MoNa₃O₄F (Pnma)
functional: DFT-r2SCAN
Fröhlich polaron constant α of conduction electrons: 12.8
hole Fröhlich parameter α_h: 10.5
average longitudinal optical (LO) phonon energy: 45 meV

SnHfF₆ (Fm3̄m)
functional: DFT-r2SCAN
B/G: 3.85
longitudinal elastic wave velocity (v_l): 4.29 km s⁻¹
shear sound velocity: 1.88 km s⁻¹
mean acoustic wave velocity: 2.13 km s⁻¹
Debye temp.: 228 K
minimum lattice thermal conductivity κ_min: 0.58 W m⁻¹ K⁻¹

Mo₅Ta₂ (R3̄m)
functional: AM05
average volume per atom: 15.8 Å3/atom

SnPb₄Se₂Te₃ (I4mm)
functional: MACE-MPA-0 (machine-learned potential)
remark: without LO-TO splitting
highest phonon wavenumber at q = 0 (without LO–TO splitting): 148 1/cm

indium sesquioxide (In₂O₃) (C2/m), uniaxially strained by +3% along [100]
functional: DFT-HSE06
wavenumber of the lowest-lying optical phonon at the Brillouin zone centre (negative if imaginary): -28.30 1/cm

MnMgF₆ (R3̄)
functional: r²SCAN+rVV10
enthalpy of formation: -3.16 eV/atom

chalcopyrite BeGeAs₂
functional: r²SCAN + SOC
remark: The undoped crystal's own electrons and holes change the coefficient by 10 μV/K or more up to 10¹⁸ per cm³ at 900 K, and the second set's often at heavier doping and lower temperature too. Those values hang on the gap, and on giving electrons and holes the same relaxation time. r2SCAN usually makes a gap too narrow. HSE06 gives these bands a gap of 1.19 eV
undoped conductivity σ along lattice vector a divided by scattering time τ at 600 K: 0.0018 ×10¹⁸ per Ω m s
undoped conductivity σ along lattice vector a divided by scattering time τ at 900 K: 0.051 ×10¹⁸ per Ω m s
σ_cc/τ at zero doping and T = 600 K: 0.0012 ×10¹⁸ per Ω m s
σ_cc/τ at zero doping and T = 900 K: 0.037 ×10¹⁸ per Ω m s

Ni11NbO8(BO3)4 (C2/c)
functional: r²SCAN+U
G-modulus: 78 GPa
E: 206 GPa

Bi₆MgO₁₆S₂ (C2), substitutional N on the O site, 4c (0.12, 0.68, 0.17)
functional: r²SCAN with HSE06 band edges
number of unpaired spins in charge state +3: 0.00
number of unpaired spins in charge state +2: 1
number of unpaired spins in charge state +1: 0.00
number of unpaired spins in charge state -1: 0.00

2H-gold
functional: DFT-PBEsol
300 K lattice-scattering resistivity in the basal plane: 2.863 micro-ohm cm
ρ_c (phonon-limited, 300 K): 3.101 micro-ohm cm
electron-phonon coupling parameter: 0.207
electronic MFP λ_e (T = 300 K): 29.38 nm
measured: Au (Fm-3m): resistivity 2.35 μΩ cm (DC), resistivity 2.2 μΩ cm (bulk value), electron–phonon coupling constant 0.13 (femtosecond pump-probe reflectivity)

BaLaZnRuO6 (P1)
functional: DFT-r2SCAN
net magnetic moment μ: 0.00 μB/atom

Sc2Co2Zn (C2/c)
functional: DFT-r2SCAN
average volume per atom: 15.7 Å3/atom

HfAg3 (P4/nmm)
functional: DFT-r2SCAN
G-modulus: 32.3 GPa
E: 87.6 GPa
ν: 0.36
mass density: 11.2 g/cm3
bulk modulus: 103 GPa
universal anisotropy index A^U: 2.4

In₂PdTi (Cmcm)
functional: DFT-r2SCAN
3d-projected electron count per Ti site in the occupied bands: 2.8
titanium 3d band centre (filled states only, Fermi level at zero): -1.35 eV
4d-projected electron count per Pd site in the occupied bands: 9.3
palladium 4d band centre (filled states only, Fermi level at zero): -3.68 eV
5s-projected electron count per In site in the occupied bands: 1.1
indium 5s band centre (filled states only, Fermi level at zero): -6.20 eV

C15 HfZn2 (Fd-3m)
functional: rev-vdW-DF2
net magnetic moment μ: 0.21 μB/atom

InPS₄ (I4̄), conduction electrons
functional: HSE06 + SOC
absolute Seebeck coefficient S(T = 300 K) at doping level N = 1e+18 cm⁻³: -397 uV/K
absolute Seebeck coefficient S(T = 300 K) at doping level N = 1e+19 cm⁻³: -215 uV/K
absolute Seebeck coefficient S(T = 300 K) at doping level N = 1e+20 cm⁻³: -120 uV/K
absolute Seebeck coefficient S(T = 300 K) at doping level N = 1e+21 cm⁻³: -59 uV/K

AlAu₇ (Fm3̄m)
functional: DFT-r2SCAN
dip position in the reflection spectrum: 480 nm
reflectance R(λ_dip): 48 %

NpHfS4 (C2/m)
functional: r²SCAN+rVV10
conduction-band effective mass at 5° from the c axis: 2.6 m_e
electron effective mass m_e* along the b direction: 4.1 m_e
electron effective mass m* along a direction tilted 5° from the reciprocal axis a*: 9.7 m_e

Tl(0001)/Hf-terminated HfB₂(0001) stack
functional: r²SCAN+rVV10
W_sep: 2.26 J/m^2
W_adh (upper limit 2 × metal surface energy): 0.94 J/m^2
equilibrium wetting angle θ_eq: 0 deg
interfacial separation: 2.57 Å

Al₂YSc₃N₆ (P3̄m1)
functional: DFT (LDA)
enthalpy of formation: -1.96 eV/atom

Al₂NiSr (Cmcm)
functional: MACE-MPA-0 (machine-learned potential)
VRH shear modulus G: 37.67 GPa
Hill-averaged Young's modulus: 92.14 GPa
VRH Poisson's ratio: 0.223
longitudinal wave velocity of the polycrystalline aggregate: 5.151 km s⁻¹
v_t (polycrystal): 3.076 km s⁻¹
θ_D from elastic constants: 368.1 K

delafossite PtCoO₂(0001) contact on cubic Ca₃SnO(110)
functional: r²SCAN+rVV10 with HSE06 band edges
remark: this method failed a lab check: a barrier's change between two metals on one substrate
Schottky barrier height for electrons: 0.62 eV
Schottky barrier height for holes: -0.38 eV

monoclinic Y2O3 (C2/m), N on O's site, site 2a at 0 0 0
functional: r²SCAN with HSE06 band edges
remark: further charges may be stable
number of unpaired spins in charge state +3: 0.00
number of unpaired spins in charge state 0: 1
number of unpaired spins in charge state -1: 0.00

Bi₂TeSeI₂ (Pm)
functional: r²SCAN + SOC
spin-orbit-induced spin splitting in the valence band: 61 meV
spin splitting Δ_CB: 20 meV
spin-splitting coefficient α for conduction electrons: 0.66 eV Å